In experiments on BN (hexagonal, P63/mmc) at ambient pressure, the thermal conductivity is 60 W/(m K) (ceramic) and the thermal conductivity is 400 W/(m K) (in the basal plane). According to rev-vdW-DF2, hexagonal BN (at 4 GPa) has a frequency of the lowest Γ-point optical mode (negative values denote imaginary frequencies) of 71.44 1/cm, an orientation-averaged phonon thermal conductivity at 300 K of 295.9 W/mK, a lattice contribution to the thermal conductivity normal to the c axis at 300 K of 433.8 W/mK and a directionally averaged lattice thermal conductivity at 300 K without isotope scattering of 352.6 W/mK.
At the DFT (r2SCAN) level, Rb2TaOF5 [I4mm] shows a dNN(Ta–O) of 1.78 Å, a dNN(Ta–F) of 1.94 Å and a dNN(Rb–F) of 2.99 Å.